DFT results

strontium zirconium vanadium oxide (Sr<sub>3</sub>ZrV<sub>2</sub>O<sub>9</sub>) in C2 / r2SCAN+U / magnetic moment: 0.0 μB per atom
orthorhombic perovskite CaCrO<sub>3</sub> / r2SCAN+U / highest phonon frequency: 791 cm-1 / mean phonon frequency: 363 cm-1 / Debye temperature of the mean phonon frequency: 697 K / widest phonon gap: 61 cm-1 / zero point energy: 67.6 meV/atom / isochoric specific heat at 298 K: 0.681 J/(g K)
ordered Cs<sub>2</sub>Ga<sub>0.5</sub>Al<sub>0.5</sub>Bi<sub>2</sub> in P2<sub>1</sub>/m, (110) surface / DFT (r2SCAN) / surface ionization energy: 3.1 eV
ZnTi(BO<sub>3</sub>)<sub>2</sub> in P2<sub>1</sub>/c, substitutional fluorine on the oxygen site, site 4e, (x, y, z) = (0.06, 0.67, 0.9), μ limit with the lowest defect E<sub>form</sub> / r2SCAN with HSE06 band edges (remark: further charges may be stable) / formation energy with Fermi level at valence band top (charge +1): -2.84 eV / formation energy with Fermi level at valence band top (charge 0): 0.52 eV
MgCdSe2 in I-42d / r2SCAN+rVV10 / formation energy: -1.1 eV per atom
Ni<sub>2</sub>NbPO<sub>7</sub> in Cm / hybrid DFT (HSE06) (remark: not the ground state) / calculated band gap: 4.5 eV
P63/mmc PtSb(10-11) on Pa-3 MgSe2(100) / r2SCAN+rVV10 with HSE06 band edges (remark: this method failed a lab check: a barrier's change between two metals on one substrate) / electron barrier: 1.63 eV / hole barrier: 1.04 eV
barium vanadium oxide (Ba<sub>2</sub>VO<sub>4</sub>) in I4/mmm, (001) surface, BaO-terminated, with VO<sub>2</sub> beneath / r2SCAN+U / tensile surface stress averaged over directions: 1.0 N/m
ordered Cs<sub>0.5</sub>Na<sub>0.5</sub>BF<sub>4</sub> in R-3 / DFT (r2SCAN) / quadrupole coupling size (Na): 0.241 MHz / highest NQR line (Na): 0.121 MHz / field gradient Vzz (B): 0.06 ×10²¹ V/m² / field gradient's asymmetry (B): 0.00 / quadrupole coupling size (B): 0.059 MHz / highest NQR line (B): 0.029 MHz
RaUAs2 in R-3m / r2SCAN+rVV10 / states at Fermi level with spin-orbit coupling: 0.69 per eV per atom
TiN(100) contact to YNiSb(100) / r2SCAN+rVV10 with HSE06 band edges (remark: this method failed a lab check: a barrier's change between two metals on one substrate) / electron barrier: 0.164 eV / hole barrier: 0.237 eV
intermetallic LaMgPd<sub>6</sub> in P4/mmm / DFT (r2SCAN) / volume: 17 Å³ per atom
Si5CGe4 in I-4m2, at 12 GPa / MACE-MPA-0 (machine-learned potential) / lowest optical phonon at the zone centre (negative if imaginary): 69.55 cm⁻¹
Na<sub>2</sub>O(110)/CuGaSe<sub>2</sub>(110) stack / r2SCAN+rVV10 / work of separation: 1.36 J/m² / shortest distance across: 1.88 Å / interface dipole: -3.15 eV
CaMoO3 in P21/c / r2SCAN+U and HSE06 / strongest infrared line: 543 cm-1 / strongest infrared line's intensity: 1157 km/mol / total infrared intensity: 6873 km/mol / highest polar longitudinal frequency: 717 cm-1
zirconium platinum aluminum antimonide (Zr<sub>2</sub>Pt<sub>2</sub>AlSb) in I-42d / DFT (r2SCAN) / largest Pockels coefficient: 0.27 pm/V / largest n3r: 17.1 pm/V / largest n3r over the permittivity along the field: 0.84 pm/V
calcium magnesium germanide (CaMgGe) in Pnma, substitutional thulium on the calcium site / hybrid DFT (HSE06) (remark: further charges may be stable; 4f levels left out) / transition level above valence band (+1/0): 0.28 eV / transition level below conduction band (+1/0): 0.01 eV
V<sub>6</sub>(P<sub>3</sub>O<sub>10</sub>)(P<sub>2</sub>O<sub>7</sub>)<sub>2</sub> in P2<sub>1</sub>/m / r2SCAN+U / formation energy: -2.5 eV per atom
scandium titanium nitride (Sc<sub>2</sub>Ti<sub>2</sub>N<sub>3</sub>) in C2/m / DFT (r2SCAN) / formation energy: -1.8 eV per atom
bilayer TaCoTe3 / r2SCAN+rVV10 (remark: this method failed a lab check: work of separation) / work of separation: 0.327 J/m²
sodium manganese chromium chloride (NaMnCrCl<sub>6</sub>) in P-31c / r2SCAN+U / electron mass (in the ab plane): 16 m_e / electron mass (along c): 22 m_e
sodium calcium nitride (Na<sub>2</sub>Ca<sub>2</sub>N) in R-3m / r2SCAN+rVV10 / least plasma energy over polarisations: 1.22 eV / ratio of the second-greatest to the greatest of the three principal plasma energies: 1 / share of sunlight that a flat surface absorbs: 35 % / transmittance of daylight through a film 10 nm thick: 70 % / plasmonic quality −ε1/ε2 at 1064 nm: 0.47 / reflectance at 1064 nm: 85 %
Ba<sub>2</sub>ZnGe<sub>2</sub>O<sub>7</sub> in P-42<sub>1</sub>m, hole carriers / r2SCAN + SOC / Seebeck coefficient at 900 K (doping 1e+18 per cm³): 815 μV/K / Seebeck coefficient at 900 K (doping 1e+19 per cm³): 617 μV/K / Seebeck coefficient at 900 K (doping 1e+20 per cm³): 419 μV/K / Seebeck coefficient at 900 K (doping 1e+21 per cm³): 229 μV/K
C<sub>22</sub>H<sub>24</sub>S<sub>2</sub> in P-1, at p = 0.5 GPa / r2SCAN+D4 (remark: doubtful) / hole mass (harmonic mean over directions): 2.860 m_e
HfO<sub>2</sub> glass, zinc interstitial, site average / hybrid DFT (HSE06) (remark: this method failed its lab check; a learned potential made the glass) / transition level above valence band (+2/+1): 4.40 eV / transition level below conduction band (+2/+1): 1.21 eV / transition level above valence band (+1/0): 3.34 eV / transition level below conduction band (+1/0): 2.28 eV / transition level above valence band (+2/0): 3.87 eV / transition level below conduction band (+2/0): 1.75 eV
magnesium copper arsenide (MgCuAs) in P4/nmm, small electron polaron / DFT (r2SCAN) (remark: no self-trapped carrier was found) / trapping energy: 0.00 eV
ordered TlIn<sub>0.5</sub>Ga<sub>0.5</sub>Cl<sub>3</sub> in R-3 / r2SCAN+rVV10 / calculated band gap: 2.5 eV
Hg<sub>2</sub>GeSe<sub>4</sub> in I-4, carriers: holes / HSE06 with spin-orbit coupling where it matters, at 300 K / density-of-states mass of the holes in HSE06: 0.61 mₑ
VSi<sub>2</sub>/CdTe(001) / r2SCAN with HSE06 band edges (remark: this method failed a lab check: a barrier's change between two contacts on one III–V crystal; this method failed a lab check: a barrier's change between two nitrides or other such compounds on Si or Ge) / electron barrier: 0.51 eV / hole barrier: 0.73 eV
copper magnesium aluminum telluride (CuMg<sub>2</sub>AlTe<sub>4</sub>) in I-42m / hybrid DFT (HSE06) / calculated least direct gap: 2.54 eV
intermetallic Ni<sub>15</sub>Zn<sub>4</sub>Ga in P4/mmm / DFT (r2SCAN) / resistivity times mean free path along worst axis: 12.7 ×10⁻¹⁶ Ω m² / spin polarisation of current: 23 %
europium protactinium iodide (EuPaI<sub>6</sub>) in C2/c / r2SCAN+rVV10 / magnetisation: 0.26 T